First-principles data

Within r2SCAN+rVV10 shifted to the HSE06 gap, UNaRb₂S₄ (P2/m) is found to have a refractive index at long wavelengths of 2.13, an electronic permittivity of 4.55, a refractive index at 589 nm of 2.26, a birefringence at long wavelengths of 0.235, a birefringence at 589 nm of 0.304 and an onset of direct absorption at 1 per μm of 2.71 eV. Ag₃SbSe₂S₂ (C2) was studied in r2SCAN+rVV10 shifted to the HSE06 gap, where its refractive index at long wavelengths equals 3.01, its electronic permittivity equals 9.08, its refractive index at 589 nm equals 3.41, its birefringence at long wavelengths equals 0.240, its birefringence at 589 nm equals 0.304 and its onset of direct absorption at 1 per μm equals 1.11 eV. CaSn2GeTe4 (P2/m) was studied in r2SCAN+rVV10 shifted to the HSE06 gap, where its refractive index at long wavelengths equals 4.91, its electronic permittivity equals 24.1, its refractive index at 589 nm equals 4.98, its birefringence at long wavelengths equals 0.218, its birefringence at 589 nm equals 0.809 and its onset of direct absorption at 1 per μm equals 0.83 eV. Within r2SCAN+rVV10 shifted to the HSE06 gap, Np₂CdCs₂Se₆ (C2/m) is found to have a refractive index at long wavelengths of 2.31, an electronic permittivity of 5.35, a refractive index at 589 nm of 2.52, a birefringence at long wavelengths of 0.244, a birefringence at 589 nm of 0.401 and an onset of direct absorption at 1 per μm of 2.47 eV.